First-principles data

At the r²SCAN level, Mg8PdSi2 (space group C2/m) shows an interband ε_2 at 0.5 eV of 41, an interband ε_2 at 0.75 eV of 39, an interband ε_2 at 1 eV of 41, an interband ε_2 at 1.25 eV of 41, an interband ε_2 at 1.5 eV of 34 and an interband ε_2 at 2 eV of 29.
According to r²SCAN, tetragonal MoCo2Ru (space group P4/mmm) has an interband ε_2 at 0.5 eV of 51, an interband ε_2 at 0.75 eV of 72, an interband ε_2 at 1 eV of 69, an interband ε_2 at 1.25 eV of 61, an interband ε_2 at 1.5 eV of 54 and an interband ε_2 at 2 eV of 47.
According to r2SCAN+rVV10, Sc6Bi5Sb (space group C2/m) has an interband ε_2 at 3 eV of 16 and an interband ε_2 at 5 eV of 8.1.
At the r²SCAN level, orthorhombic BaPtAl4 (space group Pmma) shows an interband ε_2 at 0.5 eV of 27, an interband ε_2 at 0.75 eV of 27, an interband ε_2 at 1 eV of 29, an interband ε_2 at 1.25 eV of 26, an interband ε_2 at 1.5 eV of 28 and an interband ε_2 at 2 eV of 21.
At the r²SCAN level, hexagonal YNi4Ga (space group P-6m2) shows an interband ε_2 at 3 eV of 10 and an interband ε_2 at 5 eV of 6.7.
At the r²SCAN level, hexagonal ScZnSn (space group P63/mmc) shows an interband ε_2 at 0.5 eV of 15, an interband ε_2 at 0.75 eV of 21, an interband ε_2 at 1 eV of 27, an interband ε_2 at 1.25 eV of 28, an interband ε_2 at 1.5 eV of 36 and an interband ε_2 at 2 eV of 23.
At the r2SCAN+rVV10 level, trigonal Ge2Sb2Te5 shows an interband ε_2 at 0.5 eV of 23, an interband ε_2 at 0.75 eV of 26, an interband ε_2 at 1 eV of 36, an interband ε_2 at 1.25 eV of 53, an interband ε_2 at 1.5 eV of 54 and an interband ε_2 at 2 eV of 50.
At the r²SCAN level, ZrNiB4 (space group Cmmm) shows an interband ε_2 at 3 eV of 12 and an interband ε_2 at 5 eV of 9.8.